DFT results

| crystal | symmetry | method | result |
|---|---|---|---|
| Ni6Al7In2 | R3 | PET-OMat-S (machine-learned potential) | unit cell volume (hexagonal axes, Z = 3) 662.0 Å³; volume per atom 14.71 Å³ |
| Ge5C3 | I-42m | GFN1-xTB (tight binding) | unit cell volume (16 atoms) 242.3 Å³; volume per atom 15.15 Å³ |
| HfTiSi4 | Amm2 | PET-OMat-S (machine-learned potential) | unit cell volume 184.9 Å³; number of atoms in the cell 12 |
| NbSb | P2_13 | HSE | unit cell volume (Z = 4) 157.6 Å³ |